Computed values

Formula; Symmetry; Functional; Result
SrY12Co6; Im-3; r²SCAN; "ħω_p 1.43 eV; root-mean-square Fermi velocity 1.93 ×10⁵ m/s; ρ·λ 50.0 ×10⁻¹⁶ Ω m²; spin polarisation of the current -2 %"
LaRhIrGa2; P4/nmm; r²SCAN; "electron occupation of the 5d subshell per iridium atom 8.1; Ir 5d-band center vs. EF (occupied states) -2.57 eV; electron occupation of the 4s subshell per gallium atom 1.1; Ga 4s-band center vs. EF (occupied states) -6.91 eV; electron occupation of the 4p subshell per gallium atom 2.0; Ga 4p-band center vs. EF (occupied states) -3.17 eV"